First-principles data

| formula | symmetry | functional | result |
|---|---|---|---|
| AgSrI₂Br | C2, #5 | DFT-HSE06 | volume of the conventional unit cell (20 atoms) 742.6 Å³ |
| Au₃ZrSr₂Sb₄ | P4̄m2, #115 | DFT-HSE06 | volume of the conventional unit cell 260.9 Å³; number of formula units Z 1 |
| Rh3Pd2B2 | C2/m | DFT-r2SCAN | volume of the conventional unit cell (14 atoms) 169.3 Å³ |
| In3Te2 | R-3m | DFT-PBEsol | volume of the conventional unit cell (hexagonal axes, 15 atoms) 445.6 Å³; volume per atom 29.71 Å³ |
| B2 AlIr | - | DFT-PBEsol | volume of the conventional unit cell 26.67 Å³; number of atoms in the cell 2; volume per atom 13.34 Å³ |
| SnGeSiS₆ | Cc, #9 | DFT-r2SCAN | volume of the conventional unit cell 884.4 Å³; number of formula units Z 4 |
| C₁₆H₂₀CoMo₆N₆O₂₂ | P1̄, #2 | r2SCAN+rVV10 | volume of the conventional unit cell (Z = 1) 724.9 Å³ |
| Ba₂Ca₂SbBiS | I4mm, #107 | r2SCAN+SOC | volume of the conventional unit cell (Z = 2) 503.6 Å³ |
| CdLi₅O₃ | C2/m, #12 | DFT-r2SCAN | volume of the conventional unit cell 355.3 Å³; number of formula units Z 4; volume per atom 9.870 Å³ |
| delta-TiH₂ | - | DFT-HSE06 | volume of the conventional unit cell 84.00 Å³; number of atoms in the cell 12 |
| GaAgU | P6₃/mmc, #194 | DFT-PBEsol | volume of the conventional unit cell (Z = 2) 112.2 Å³ |
| Al₂Er | Fd3̄m, #227 | DFT-r2SCAN | volume of the conventional unit cell 471.5 Å³; number of formula units Z 8 |
| WTeSe | R3m, #160 | r2SCAN+rVV10 | volume of the conventional unit cell (hexagonal axes) 208.3 Å³; number of atoms in the cell 9; volume per atom 23.14 Å³ |
| ZrP | Fm3̄m, #225 | rSCAN | volume of the conventional unit cell 147.4 Å³; number of atoms in the cell 8 |
| SnB₆O₄N₄ | C2, #5 | DFT-r2SCAN | volume of the conventional unit cell (Z = 2) 320.4 Å³ |
| CsCl₂ | I4/mmm, #139 | AM05 | volume of the conventional unit cell 495.4 Å³; number of atoms in the cell 12 |
| BiCu₃S₄ | Pmn2₁, #31 | PET-OMAD-S (machine-learned potential) | volume of the conventional unit cell (16 atoms) 314.0 Å³ |
| HgCd₄S₄Se | R3m, #160 | WC | volume of the conventional unit cell (hexagonal axes) 757.1 Å³; number of formula units Z 3 |
| Ca3V2O8 | P21/c | DFT-PBEsol | volume of the conventional unit cell (Z = 2) 448.0 Å³ |
| KCuZnS2 | I-4m2 | DFT-r2SCAN | volume of the conventional unit cell (10 atoms) 199.5 Å³ |
| ReCs₂Cl₆ | Fm3̄m, #225 | DFT-PBE | volume of the conventional unit cell 1178 Å³; number of atoms in the cell 36 |
| InV₂C | P6₃/mmc, #194 | PET-MAD-S 1.6 (machine-learned potential) | volume of the conventional unit cell (Z = 2) 106.7 Å³; volume per atom 13.33 Å³ |
| CsNb9Se18 | C2/m | DFT-r2SCAN | volume of the conventional unit cell (56 atoms) 1875 Å³; volume per atom 33.49 Å³ |
| Cs₃Br₂Cl | P3̄m1, #164 | DFT (LDA) | volume of the conventional unit cell 203.7 Å³; number of atoms in the cell 6 |
| HfTaC2 | P4/mmm | DFT-PBE | volume of the conventional unit cell 47.27 Å³; number of formula units Z 1 |
| RhTc | P6̄m2, #187 | r2SCAN+rVV10 | volume of the conventional unit cell (Z = 1) 27.48 Å³ |
| Pd₂LiSb | Fm3̄m, #225 | mBEEF | volume of the conventional unit cell 246.0 Å³; number of atoms in the cell 16; volume per atom 15.38 Å³ |
| TaNbC2 | Pmmn | DFT-PBEsol | volume of the conventional unit cell 87.85 Å³; number of formula units Z 2 |
| Ca2OsH6 | Fm-3m | DFT-PBE | volume of the conventional unit cell 379.9 Å³; number of atoms in the cell 36 |
| TlInS | P3m1 | DFT-HSE06 | volume of the conventional unit cell 87.03 Å³; number of atoms in the cell 3; volume per atom 29.01 Å³ |
| Al₂TiScO₆ | P3̄m1, #164 | PET-OMat-S (machine-learned potential) | volume of the conventional unit cell 103.6 Å³; number of formula units Z 1 |
| CoCsO₂ | I4̄2d, #122 | DFT-HSE06 | volume of the conventional unit cell 285.4 Å³; number of atoms in the cell 16 |